Task: estimate the r²SCAN+rVV10 result for Bi<sub>2</sub>Ge<sub>3</sub>Se<sub>6</sub> (space group R3m).
Answer: unit-cell volume (hexagonal axes, 33 atoms) 847.4 Å³ and volume per atom 25.68 Å³

Task: estimate the rev-vdW-DF2 result for chalcopyrite CuGaS<sub>2</sub>.
Answer: unit-cell volume (Z = 4) 305.5 Å³

Q: What does DFT (r2SCAN) give for LaY<sub>4</sub>Ag<sub>5</sub> (space group P4/mmm)?
A: The unit-cell volume is 245.5 Å³ and the number of formula units Z is 1.

Q: What does DFT (LDA) give for vacancy-ordered double perovskite Cs<sub>2</sub>SnCl<sub>6</sub> (space group Fm-3m)?
A: The unit-cell volume is 1007 Å³ and the number of formula units Z is 4.

Task: estimate the DFT-PBE result for In3P2As (space group C2221).
Answer: unit-cell volume 658.7 Å³ and number of atoms in the cell 24

Task: estimate the hybrid DFT (HSE06) result for Ba<sub>2</sub>Bi (space group I4/mmm).
Answer: unit-cell volume 546.3 Å³, number of formula units Z 4 and volume per atom 45.53 Å³

Task: estimate the rev-vdW-DF2 result for Pb<sub>3</sub>SnS<sub>4</sub> (space group P4mm).
Answer: unit-cell volume (Z = 1) 205.2 Å³

Task: estimate the r²SCAN+U result for BaCr(BO<sub>3</sub>)<sub>2</sub> (space group P-1).
Answer: unit-cell volume (10 atoms) 118.0 Å³ and volume per atom 11.80 Å³

Task: estimate the DFT (r2SCAN) result for ZrNbN<sub>2</sub> (space group R-3m).
Answer: unit-cell volume (hexagonal axes) 136.3 Å³ and number of atoms in the cell 12

Task: estimate the DFT-PBEsol result for GeSi<sub>11</sub> (space group Pmm2).
Answer: unit-cell volume (12 atoms) 244.1 Å³

Q: What does MS2 give for SrPdTe (space group I4<sub>1</sub>md)?
A: The unit-cell volume is 320.9 Å³, the number of formula units Z is 4 and the volume per atom is 26.75 Å³.

Task: estimate the r²SCAN+rVV10 result for NaCaSnBrCl<sub>4</sub> (space group P2<sub>1</sub>/c).
Answer: unit-cell volume 844.8 Å³, number of atoms in the cell 32 and volume per atom 26.40 Å³